Computed values

DFT (r2SCAN) predicts that Ba and Sr on each other's sites in monoclinic BaSr4O5 (C2/m, #12) (charge: 0) has a defect formation energy E_form of a closely spaced antisite pair of 0.06 eV.